Computed values

Task: estimate the r²SCAN result for KLaNaNbO5 [#129].
Answer: modulus of rigidity (G) 38.0 GPa, E-modulus 98.3 GPa, Poisson ratio (ν) 0.29, theoretical density 4.47 g cm⁻³, K 77.7 GPa and universal anisotropy index (5G_V/GR + KV/KR − 6) 0.62